DFT results

YNiF5 (No. 15) was studied in DFT-HSE06, where its largest magnitude of the magnetisation integrated over one Ni-centred atomic sphere equals 1.76 Bohr magnetons.
Within DFT-r2SCAN, Y5Pa2O12 (No. 12) is found to have an energy above the convex hull of 240 meV/atom, an E_coh per atom of 7.23 eV per atom, a crystal density of 6.42 g/cc and a ΔHf (incl. SOC) of -3.689 eV per atom.